orthorhombic silicon disulfide by hybrid DFT (HSE06) → calculated VBM–CBM gap 3.84 eV